## CaSbAsO6 [P-31c], at 600 K
DFT-r2SCAN results
lattice thermal conductivity κL of an individual 100 nm crystallite along the a axis: 5.5 W/m·K
lattice thermal conductivity along the b axis within a single 100 nm grain: 5.5 W/m·K
lattice thermal conductivity κL of an individual 100 nm crystallite along the c axis: 2.1 W/m·K

## Ba₂CaSe₃ [No. 164], calculated at 300 K
r2SCAN+rVV10 results
lattice thermal conductivity κL of an individual 100 nm crystallite along the a axis: 3.0 W/m·K
lattice thermal conductivity along the b axis within a single 100 nm grain: 3.0 W/m·K
lattice thermal conductivity κL of an individual 100 nm crystallite along the c axis: 2.5 W/m·K

## Ca2V3O8 [C2/m], at 600 K
r2SCAN+U results
lattice thermal conductivity κL of an individual 100 nm crystallite along the a axis: 2.3 W/m·K
lattice thermal conductivity along the b axis within a single 100 nm grain: 2.8 W/m·K
lattice thermal conductivity κL of an individual 100 nm crystallite along the c axis: 3.1 W/m·K

## Cl₈K₂Mg₃ [No. 12], calculated at 300 K
r2SCAN+rVV10 results
lattice thermal conductivity κL of an individual 100 nm crystallite along the a axis: 1.1 W/m·K
lattice thermal conductivity along the b axis within a single 100 nm grain: 1.3 W/m·K
lattice thermal conductivity κL of an individual 100 nm crystallite along the c axis: 1.6 W/m·K

## LaMnO4 [P21/c], at 300 K
r2SCAN+U results
lattice thermal conductivity κL of an individual 100 nm crystallite along the a axis: 2.2 W/m·K
lattice thermal conductivity along the b axis within a single 100 nm grain: 1.6 W/m·K
lattice thermal conductivity κL of an individual 100 nm crystallite along the c axis: 1.9 W/m·K

## Be₂N₃P [No. 36], calculated at 600 K
DFT-r2SCAN results
lattice thermal conductivity κL of an individual 100 nm crystallite along the a axis: 23 W/m·K
lattice thermal conductivity along the b axis within a single 100 nm grain: 26 W/m·K
lattice thermal conductivity κL of an individual 100 nm crystallite along the c axis: 35 W/m·K

## Sr2CaMoO6 [P21/c], at 300 K
DFT-r2SCAN results
lattice thermal conductivity κL of an individual 100 nm crystallite along the a axis: 1.7 W/m·K
lattice thermal conductivity along the b axis within a single 100 nm grain: 1.7 W/m·K
lattice thermal conductivity κL of an individual 100 nm crystallite along the c axis: 2.0 W/m·K

## Ge₂HfO₇Sr [No. 5], calculated at 600 K
DFT-r2SCAN results
lattice thermal conductivity κL of an individual 100 nm crystallite along the a axis: 1.7 W/m·K
lattice thermal conductivity along the b axis within a single 100 nm grain: 1.2 W/m·K
lattice thermal conductivity κL of an individual 100 nm crystallite along the c axis: 1.8 W/m·K

## Ge₂Na₂O₇Zr [No. 2], calculated at 300 K
DFT-r2SCAN results
lattice thermal conductivity κL of an individual 100 nm crystallite along the a axis: 1.7 W/m·K
lattice thermal conductivity along the b axis within a single 100 nm grain: 1.4 W/m·K
lattice thermal conductivity κL of an individual 100 nm crystallite along the c axis: 1.6 W/m·K

## AlBS₄Zn [No. 82], calculated at 600 K
DFT-r2SCAN results
lattice thermal conductivity κL of an individual 100 nm crystallite along the a axis: 3.1 W/m·K
lattice thermal conductivity along the b axis within a single 100 nm grain: 3.1 W/m·K
lattice thermal conductivity κL of an individual 100 nm crystallite along the c axis: 3.8 W/m·K

## BiIn₂SbTe₄ [No. 10], calculated at 300 K
r2SCAN+rVV10 results
lattice thermal conductivity κL of an individual 100 nm crystallite along the a axis: 1.2 W/m·K
lattice thermal conductivity along the b axis within a single 100 nm grain: 1.4 W/m·K
lattice thermal conductivity κL of an individual 100 nm crystallite along the c axis: 1.1 W/m·K

## CsGdMnSe₃ [No. 63], calculated at 600 K
r2SCAN+rVV10 results
lattice thermal conductivity κL of an individual 100 nm crystallite along the a axis: 0.97 W/m·K
lattice thermal conductivity along the b axis within a single 100 nm grain: 0.28 W/m·K
lattice thermal conductivity κL of an individual 100 nm crystallite along the c axis: 0.64 W/m·K

## SrAl2Se2S2 [Cccm], at 300 K
r2SCAN+rVV10 results
lattice thermal conductivity κL of an individual 100 nm crystallite along the a axis: 3.0 W/m·K
lattice thermal conductivity along the b axis within a single 100 nm grain: 1.7 W/m·K
lattice thermal conductivity κL of an individual 100 nm crystallite along the c axis: 1.3 W/m·K

## Ag₃CsPr₂Te₅ [No. 63], calculated at 300 K
r2SCAN+rVV10 results
lattice thermal conductivity κL of an individual 100 nm crystallite along the a axis: 0.77 W/m·K
lattice thermal conductivity along the b axis within a single 100 nm grain: 0.42 W/m·K
lattice thermal conductivity κL of an individual 100 nm crystallite along the c axis: 0.56 W/m·K

## ordered Sc₂Se₀.₅S₂.₅ [No. 12], calculated at 600 K
DFT-r2SCAN results
lattice thermal conductivity κL of an individual 100 nm crystallite along the a axis: 1.8 W/m·K
lattice thermal conductivity along the b axis within a single 100 nm grain: 3.4 W/m·K
lattice thermal conductivity κL of an individual 100 nm crystallite along the c axis: 1.2 W/m·K